Compound & Method & Remark & Result \\
\hline
LaSF (001) [P4/nmm]/BaTiO$_{3}$ (100) [P4mm] interface & r2SCAN+rVV10 & - & work of separation per unit area 1.05 J/m^2; shortest nearest-neighbor distance across the interface 2.53 Å; interfacial dipole -0.16 eV \\
Pm-3n V3Sn(100) on P63/mmc Zr(10-10) & r2SCAN+rVV10 & - & work of separation per unit area 3.93 J/m^2; shortest nearest-neighbor distance across the interface 2.59 Å; contact potential difference -0.143 eV \\
interface between Cu (111) and Sc-ended ScB$_{2}$ (0001) (aluminium diboride type) & r2SCAN+rVV10 & - & interface separation energy 3.48 J/m^2; min(W$_{sep}$, 2γ_metal) 3.48 J/m^2; wetting angle θ 29 deg; interfacial distance 2.37 Å \\
interface between Cu$_{3}$Au (111) and Ta$_{2}$O$_{5}$ (100) (B-type pentoxide type) & r2SCAN+rVV10 & this method failed a lab check: a work of adhesion's change between two substrates & interface separation energy 0.67 J/m^2; min(W$_{sep}$, 2γ_metal) 0.67 J/m^2; wetting angle θ 126 deg \\